First-principles data

Sc4MgPd2Zn in R-3m by r²SCAN → elastic stiffness constant C11 138 GPa, elastic stiffness constant C12 69.1 GPa, elastic stiffness constant C13 63.6 GPa, elastic stiffness constant C33 140 GPa, elastic stiffness constant C44 28.5 GPa, elastic stiffness constant C14 -4.5 GPa